Compound, Symmetry, System, Method, Result
Al₄N₃P, #156, at 12 GPa, OFR2, D(E) averaged from about 0.2 eV below to about 0.2 eV above EF 0.062 states/eV per atom
Ni₅CoS₈, #166, "double counting: fixed, bands: r2scan, kelvin: 600", "r2SCAN+DMFT at 600 K with a fixed double counting, paramagnetic", gap in the paramagnetic DMFT spectral function 0.0 eV
Li₄CoFeS₄, #8, -, DFT-r2SCAN, heat of formation -1.06 eV atom⁻¹
Rb₃VS₃, #14, -, r2SCAN+rVV10, total magnetic moment per atom 0.00 Bohr magnetons per atom
Pr₃RuI₃, #11, "(101̄) surface, top layer 2 I, then 2 Pr", r2SCAN+rVV10, direction-averaged surface stress (tensile positive) 0.0 N/m
LiTl(SeO₄)₂, #12, -, DFT-r2SCAN, energy above the ground-state hull 0.0 meV per atom; atomisation energy per atom 3.56 eV atom⁻¹; ρ_calc 5.17 g cm⁻³; formation energy per atom including spin-orbit coupling -0.929 eV atom⁻¹
Gd2CuO4, I4/mmm, -, PBEsol+DMFT, max. long-lived d moment (PM state) 0.203 Bohr magnetons; maximum equal-time d-shell moment 0.783 Bohr magnetons; quasiparticle mass enhancement 1.872
LaRuP, #198, -, DFT-r2SCAN, average QTAIM charge of La 1.50 e; average QTAIM charge of Ru -0.66 e; average QTAIM charge of P -0.84 e
corundum-type In₂O₃, -, electron carriers, r2SCAN + spin-orbit coupling, Seebeck coefficient at 300 K and a carrier concentration of 1e+18 cm⁻³ -283 uV/K; Seebeck coefficient at 300 K and a carrier concentration of 1e+19 cm⁻³ -113 uV/K; Seebeck coefficient at 300 K and a carrier concentration of 1e+20 cm⁻³ -29 uV/K
YPd2Zn3, P6/mmm, -, DFT-r2SCAN, 11 component of the elastic stiffness tensor in Voigt notation 171 GPa; 12 component of the elastic stiffness tensor in Voigt notation 77.1 GPa; 13 component of the elastic stiffness tensor in Voigt notation 91.0 GPa; 33 component of the elastic stiffness tensor in Voigt notation 205 GPa; 44 component of the elastic stiffness tensor in Voigt notation 44.9 GPa
SrSi, R-3m, -, r2SCAN+D3(BJ), D(E) averaged from about 0.2 eV below to about 0.2 eV above EF 0.590 states/eV per atom; ⟨vF⟩ 4.971 10⁵ m/s
LiZn₂ScSe₄, #121, at 1.5 GPa, PET-OMat-S (machine-learned potential), softest optical mode frequency at q = 0 (negative if unstable) 63.42 cm^-1